First-principles data

When LaAgSn2Se4 (P2/m) is calculated with r2SCAN+rVV10 shifted to the HSE06 gap, the n(0) is 3.54, the high-frequency dielectric constant is 12.5, the 589 nm refractive index is 4.75, the static electronic birefringence is 0.221, the birefringence at 589 nm is 0.807 and the direct absorption onset at α = 1 μm⁻¹ is 1.61 eV.